RbNa2Si17 [Fd-3m] by r2SCAN meta-GGA → convex hull distance ΔE_hull 0.0 meV atom⁻¹, E_coh per atom 4.16 eV/atom, DOS(E_F) 0.26 per eV per atom, unenhanced Sommerfeld coefficient γ 12.4 mJ/(mol K²), mass density 2.52 g cm⁻³
Fe3Co2 [I4/mmm] by r2SCAN meta-GGA → convex hull distance ΔE_hull 3 meV atom⁻¹, E_coh per atom 4.88 eV/atom, DOS(E_F) 0.34 per eV per atom, unenhanced Sommerfeld coefficient γ 3.95 mJ/(mol K²), mass density 8.24 g cm⁻³
Ti3TaSn2 [Cmmm] by r2SCAN meta-GGA → convex hull distance ΔE_hull 22 meV atom⁻¹, E_coh per atom 5.07 eV/atom, DOS(E_F) 0.60 per eV per atom, unenhanced Sommerfeld coefficient γ 8.46 mJ/(mol K²), mass density 8.50 g cm⁻³, formation enthalpy with spin-orbit coupling -0.310 eV/atom
YPt2Si [Cmcm] by r2SCAN meta-GGA → convex hull distance ΔE_hull 18 meV atom⁻¹, E_coh per atom 6.26 eV/atom, DOS(E_F) 0.29 per eV per atom, unenhanced Sommerfeld coefficient γ 2.76 mJ/(mol K²), mass density 12.15 g cm⁻³, formation enthalpy with spin-orbit coupling -1.203 eV/atom
Zr3Pd3ZnIn2 [Amm2] by r2SCAN meta-GGA → convex hull distance ΔE_hull 4 meV atom⁻¹, E_coh per atom 4.61 eV/atom, DOS(E_F) 0.36 per eV per atom, unenhanced Sommerfeld coefficient γ 7.65 mJ/(mol K²), mass density 8.76 g cm⁻³
Mg2Co3P [R-3m] by r2SCAN meta-GGA → convex hull distance ΔE_hull 89 meV atom⁻¹, E_coh per atom 3.75 eV/atom, DOS(E_F) 0.30 per eV per atom, unenhanced Sommerfeld coefficient γ 4.26 mJ/(mol K²), mass density 5.65 g cm⁻³
CaLa8Co2 [C2/m] by r2SCAN meta-GGA → convex hull distance ΔE_hull 67 meV atom⁻¹, E_coh per atom 3.89 eV/atom, DOS(E_F) 0.94 per eV per atom, unenhanced Sommerfeld coefficient γ 24.3 mJ/(mol K²), mass density 5.88 g cm⁻³
MgHfGa [P63/mmc] by r2SCAN meta-GGA → convex hull distance ΔE_hull 132 meV atom⁻¹, E_coh per atom 3.91 eV/atom, DOS(E_F) 0.29 per eV per atom, unenhanced Sommerfeld coefficient γ 2.04 mJ/(mol K²), mass density 8.14 g cm⁻³, formation enthalpy with spin-orbit coupling -0.271 eV/atom
Ti5AlGe3 [P63/mcm] by r2SCAN meta-GGA → convex hull distance ΔE_hull 85 meV atom⁻¹, E_coh per atom 4.91 eV/atom, DOS(E_F) 0.66 per eV per atom, unenhanced Sommerfeld coefficient γ 14.04 mJ/(mol K²), mass density 5.71 g cm⁻³
Fe2RuGa [F-43m] by r2SCAN meta-GGA → convex hull distance ΔE_hull 43 meV atom⁻¹, E_coh per atom 4.76 eV/atom, DOS(E_F) 0.57 per eV per atom, unenhanced Sommerfeld coefficient γ 5.40 mJ/(mol K²), mass density 9.17 g cm⁻³
HfPt2Zn2 [Fddd] by r2SCAN meta-GGA → convex hull distance ΔE_hull 62 meV atom⁻¹, E_coh per atom 4.90 eV/atom, DOS(E_F) 0.16 per eV per atom, unenhanced Sommerfeld coefficient γ 1.85 mJ/(mol K²), mass density 14.16 g cm⁻³, formation enthalpy with spin-orbit coupling -0.750 eV/atom
Sc6Rh2Sn [Immm] by r2SCAN meta-GGA → convex hull distance ΔE_hull 35 meV atom⁻¹, E_coh per atom 4.95 eV/atom, DOS(E_F) 0.73 per eV per atom, unenhanced Sommerfeld coefficient γ 15.57 mJ/(mol K²), mass density 5.14 g cm⁻³, formation enthalpy with spin-orbit coupling -0.688 eV/atom
YZrCu [Cmcm] by r2SCAN meta-GGA → convex hull distance ΔE_hull 52 meV atom⁻¹, E_coh per atom 4.68 eV/atom, DOS(E_F) 0.68 per eV per atom, unenhanced Sommerfeld coefficient γ 4.80 mJ/(mol K²), mass density 6.19 g cm⁻³
Sc4CSb2 [I4/mmm] by r2SCAN meta-GGA → convex hull distance ΔE_hull 0.0 meV atom⁻¹, E_coh per atom 5.11 eV/atom, DOS(E_F) 0.70 per eV per atom, unenhanced Sommerfeld coefficient γ 11.55 mJ/(mol K²), mass density 4.93 g cm⁻³, formation enthalpy with spin-orbit coupling -0.992 eV/atom
Cu6TaO8 [I422] by r2SCAN meta-GGA → convex hull distance ΔE_hull 124 meV atom⁻¹, E_coh per atom 4.77 eV/atom, DOS(E_F) 0.31 per eV per atom, unenhanced Sommerfeld coefficient γ 10.9 mJ/(mol K²), mass density 6.02 g cm⁻³, formation enthalpy with spin-orbit coupling -1.162 eV/atom
FeRhPdZn [F-43m] by r2SCAN meta-GGA → convex hull distance ΔE_hull 57 meV atom⁻¹, E_coh per atom 4.28 eV/atom, DOS(E_F) 0.65 per eV per atom, unenhanced Sommerfeld coefficient γ 6.12 mJ/(mol K²), mass density 10.11 g cm⁻³